DFT results

We ran r2SCAN + SOC on hole carriers in K2P3 (Fmmm) (remark: The undoped crystal's own electrons and holes change the coefficient by 10 μV/K or more up to 10¹⁸ per cm³ at 900 K, and the second set's often at heavier doping and lower temperature too. Those values hang on the gap, and on giving electrons and holes the same relaxation time. r2SCAN usually makes a gap too narrow. HSE06 gives these bands a gap of 1.28 eV) and found that its S at carrier concentration 1e+18 cm⁻³ and T = 900 K is 442 μV/K, its S at carrier concentration 1e+19 cm⁻³ and T = 900 K is 431 μV/K, its S at carrier concentration 1e+20 cm⁻³ and T = 900 K is 242 μV/K and its S at carrier concentration 1e+21 cm⁻³ and T = 900 K is 82 μV/K. We ran r2SCAN on Na2LiRhH6 (P-3m1) and found that its conduction-band effective mass parallel to the ab plane is 0.61 m0 and its electron effective mass m_e* along the c direction is 0.52 m0.